DFT results

| compound | symmetry | system | theory | remark | result |
|---|---|---|---|---|---|
| Cd2Sc2C | R-3m, rhombohedral | - | vdW-DF-cx | - | DOS near E_F (about ±0.2 eV) 0.605 states/eV per atom |
| RhRuLa3 | P2_1/c, monoclinic | - | r2SCAN | - | Rh 4d electron count per atom (filled states) 8.4; Rh 4d-band center vs. E_F (occupied states) -2.28 eV |
| KY(SO4)2 | P-3 | - | r²SCAN shifted to the HSE06 gap | - | static index of refraction (electronic only) 1.56; optical permittivity ε_opt 2.43; optical constant n at 589 nm 1.57; static electronic birefringence 0.023; Δn(589 nm) 0.023; Abbe number 72 |
| ZnMgSeS | R3m, rhombohedral | Cr(Mg) center, in the growth that favours it most | r²SCAN with HSE06 band edges | - | formation energy at the VBM for charge state +2 -0.03 eV; formation energy at the VBM for charge state +1 -0.11 eV; formation energy at the VBM for charge state 0 0.80 eV; formation energy at the VBM for charge state -1 3.13 eV |
| rhombohedral Ge4As2Te7 (0001)/trigonal CaMg2Bi2 (0001) junction | - | - | r²SCAN+rVV10 with HSE06 band edges | - | valence-band edge of Ge4As2Te7 above that of CaMg2Bi2 -0.881 eV; conduction-band edge of Ge4As2Te7 above that of CaMg2Bi2 -1.29 eV |
| Co11Pt4Ge | I4/mmm | - | r2SCAN | - | formation energy per atom -0.09 eV per atom |
| NpIBr6 | C2/m | - | r²SCAN+rVV10 | - | E_hull 62 meV per atom; E_coh 2.86 eV per atom; crystallographic density D_x 4.46 g/cm^3; energy of formation including the spin-orbit interaction -0.973 eV per atom |
| L21 SnHfRu2 | - | - | HSE06 | - | calculated bandgap energy 0.35 eV |
| PaTlO3 | Pm-3m, cubic | - | HSE06 with spin-orbit coupling where it matters, at 300 K | - | conduction-band DOS effective mass from HSE06 2.79 m₀ |
| Al4GaNi5 | P4/mmm, tetragonal | - | r2SCAN | - | imaginary dielectric function ε_2(633 nm) 6.5 |
| PbZnCa | P6_3mc, hexagonal | - | r²SCAN + spin-orbit coupling | The undoped crystal's own electrons and holes change the coefficient by 10 μV/K or more up to 10²⁰ per cm³ at 300 K, up to 10²⁰ at 600 K and up to 10²¹ at 900 K, and the second set's often at heavier doping and lower temperature too. Those values, of which some even have their sign reversed, hang on the overlap, and on giving electrons and holes the same relaxation time. r2SCAN can close a real gap. HSE06 gives these bands no gap | intrinsic a-axis thermopower at 300 K -36 μV K⁻¹; intrinsic a-axis thermopower at 600 K -64 μV K⁻¹; intrinsic a-axis thermopower at 900 K -79 μV K⁻¹; c-axis Seebeck coefficient α_c (undoped, T = 300 K) -1 μV K⁻¹; c-axis Seebeck coefficient α_c (undoped, T = 600 K) -5 μV K⁻¹; c-axis Seebeck coefficient α_c (undoped, T = 900 K) -6 μV K⁻¹ |
| CdLi2GeS2Se2 | C2, monoclinic | - | r2SCAN | doubtful | directionally averaged hole effective mass (harmonic mean) 0.593 m₀ |